First-principles data

Compound, Space group, Theory, Calculated Eg [eV]
Mg₃SnSi₂O₈, #12, GW (G0W0@HSE06), 4.26